Calculated properties

Ba₃As₂P₄O₁₆ (C2/c), germanium dopant on an arsenic site, optimal growth conditions for forming the defect by r2SCAN with HSE06 band edges → formation energy with Fermi level at valence band top (charge 0) 2.22 eV, formation energy with Fermi level at valence band top (charge -1) 4.41 eV
Sc₆WO₁₂ (R3̄), oxygen interstitial, optimal growth conditions for forming the defect by r2SCAN with HSE06 band edges → formation energy with Fermi level at valence band top (charge +2) 1.07 eV, formation energy with Fermi level at valence band top (charge +1) 1.60 eV, formation energy with Fermi level at valence band top (charge 0) 2.72 eV, formation energy with Fermi level at valence band top (charge -1) 5.44 eV, formation energy with Fermi level at valence band top (charge -2) 6.69 eV
ordered Ga₀.₈₇₅Al₀.₁₂₅P (F4̄3m), phosphorus-on-aluminum antisite defect, optimal growth conditions for forming the defect by r2SCAN with HSE06 band edges → formation energy with Fermi level at valence band top (charge +2) -0.33 eV, formation energy with Fermi level at valence band top (charge +1) 0.68 eV, formation energy with Fermi level at valence band top (charge 0) 2.02 eV, formation energy with Fermi level at valence band top (charge -1) 3.98 eV, formation energy with Fermi level at valence band top (charge -2) 6.31 eV
Sc₂In₄O₉ (P3̄c1), indium-on-scandium antisite defect, optimal growth conditions for forming the defect by r2SCAN with HSE06 band edges → formation energy with Fermi level at valence band top (charge 0) -0.07 eV
orthorhombic BaF2 (Pnma), Na on Ba's site, in the growth that favours it most by r2SCAN with HSE06 band edges (remark: further charges may be stable) → formation energy with Fermi level at valence band top (charge +1) 1.14 eV, formation energy with Fermi level at valence band top (charge -1) 2.90 eV
Cu2InAlS4 (I-4), Cu vacancy, site 2c at 0 0.5 0.25, in the growth that favours it most by r2SCAN with HSE06 band edges → formation energy with Fermi level at valence band top (charge 0) 0.84 eV, formation energy with Fermi level at valence band top (charge -1) 0.98 eV
BaSi₇N₁₀ (Pc), silicon-on-nitrogen antisite defect, Wyckoff position 2a at (0.22, 0.16, 0.34), chemical potentials most favourable to the defect by r2SCAN with HSE06 band edges (remark: further charges may be stable) → formation energy with Fermi level at valence band top (charge +3) 0.15 eV, formation energy with Fermi level at valence band top (charge +2) 0.77 eV, formation energy with Fermi level at valence band top (charge +1) 2.07 eV, formation energy with Fermi level at valence band top (charge 0) 4.02 eV, formation energy with Fermi level at valence band top (charge -1) 7.17 eV
K₂ZrGe₂O₇ (C2/c), hydrogen in an interstitial position, optimal growth conditions for forming the defect by r2SCAN with HSE06 band edges → formation energy with Fermi level at valence band top (charge +1) -2.67 eV, formation energy with Fermi level at valence band top (charge 0) 2.34 eV, formation energy with Fermi level at valence band top (charge -1) 5.94 eV
B-tantalum(V) oxide (C2/c), molybdenum in an interstitial position, optimal growth conditions for forming the defect by r2SCAN with HSE06 band edges → formation energy with Fermi level at valence band top (charge +6) -15.04 eV, formation energy with Fermi level at valence band top (charge +5) -13.04 eV, formation energy with Fermi level at valence band top (charge +3) -8.08 eV, formation energy with Fermi level at valence band top (charge +2) -4.78 eV, formation energy with Fermi level at valence band top (charge +1) -1.44 eV, formation energy with Fermi level at valence band top (charge 0) 2.19 eV
Ag2Ga2TeS3 (C2), Ag vacancy, in the growth that favours it most by r2SCAN with HSE06 band edges (remark: further charges may be stable) → formation energy with Fermi level at valence band top (charge 0) 0.93 eV, formation energy with Fermi level at valence band top (charge -1) 1.16 eV
orthorhombic LaYO3 (Pnma), interstitial La, in the growth that favours it most by r2SCAN with HSE06 band edges → formation energy with Fermi level at valence band top (charge 0) 5.99 eV, formation energy with Fermi level at valence band top (charge -1) 10.60 eV, formation energy with Fermi level at valence band top (charge -2) 16.06 eV, formation energy with Fermi level at valence band top (charge -3) 20.86 eV
CdCON₂H₄Cl₂ (P1̄), chlorine interstitial, μi fixed by the host's decomposition phases by r2SCAN+rVV10 with HSE06 band edges → formation energy with Fermi level at valence band top (charge +1) 1.25 eV, formation energy with Fermi level at valence band top (charge 0) 3.15 eV, formation energy with Fermi level at valence band top (charge -1) 4.86 eV